First-principles data

| compound | space group | theory | result |
|---|---|---|---|
| B6As | R-3m, no. 166 | a photovoltaic cell's simulation (drift-diffusion, with HSE06's gap and AMSET on r²SCAN's bands) | PCE under a 638 nm laser 0.00 % |
| Ga3In2Cu3P2S6 | I-42m, no. 121 | a photovoltaic cell's simulation (drift-diffusion, with HSE06's gap and AMSET on r²SCAN's bands) | PCE under a 638 nm laser 53.2 %; FF (laser, λ = 638 nm) 82 %; zero-bias spectral responsivity (SR) at a laser wavelength of 638 nm 501 mA/W; Voc (638 nm laser) 1.29 V |